According to MACE-MPA-0 (machine-learned potential), MgZnO2 (Ama2) has a volume of the unit cell of 410.0 Å³ and a number of formula units Z of 8.

At the r²SCAN level, Cu7 Ga1 Si2 (I4/mmm, no. 139) shows a volume of the unit cell of 262.2 Å³ and a number of formula units Z of 2.

At the HSE06 level, Cd5 Cu1 (Pmmm, no. 47) shows a volume of the unit cell (Z = 1) of 120.5 Å³.

According to r2SCAN+rVV10, Cu2 Ga1 P3 S3 Si2 Zn1 (P3_1, no. 144) has a volume of the unit cell (36 atoms) of 656.6 Å³.